DFT-r2SCAN gives Zn2PtNi [P4/mmm, #123] an interband ε_2 at 3 eV of 10 and an interband ε_2 at 5 eV of 6.7. DFT-r2SCAN gives Al2RhNiCo2Mn2 [P-4m2, #115] an interband ε_2 at 0.5 eV of 35, an interband ε_2 at 0.75 eV of 25, an interband ε_2 at 1 eV of 20, an interband ε_2 at 1.25 eV of 16, an interband ε_2 at 1.5 eV of 15 and an interband ε_2 at 2 eV of 22.